Within DFT (r2SCAN), lead metastannate (PbSnO3) in R-3, No. 148 is found to have a C33 of 14.45 GPa, a C44 of 14.26 GPa, a Hill-averaged Poisson ratio of 0.236, an isotropic aggregate VP of 3.030 km/s, a speed of sound (shear waves, polycrystal) of 1.781 km/s and a Debye temperature from elastic constants of 227.8 K.
Within PBE0, C15 CaAl2 in Fd-3m, No. 227 is found to have a C33 of 121 GPa, a C44 of 38.2 GPa and a C66 of 38.2 GPa.
Within SG4, TaNi2Si2 in I4/mmm, No. 139 is found to have a C33 of 337.3 GPa, a C44 of 93.63 GPa, a Hill-averaged Poisson ratio of 0.329, an isotropic aggregate VP of 5.957 km/s, a speed of sound (shear waves, polycrystal) of 3.008 km/s and a Debye temperature from elastic constants of 431.6 K.